Ba<sub>2</sub>MnTiO<sub>6</sub> (space group #166) by r2SCAN+U → mass density 6.03 g/cm3, energy relative to competing phases 25 meV atom⁻¹